Calculated properties

| compound | symmetry | theory | remark | computed reach of empty surface states into the gap [eV] | computed reach of filled surface states into the gap [eV] | computed part of the gap that surface states fill [eV] |
|---|---|---|---|---|---|---|
| Zn3WN4 | Pmn2_1, orthorhombic | a search for surface states (r2SCAN) | may differ on a face or cut of like energy | 0.00 | 0.17 | 0.17 |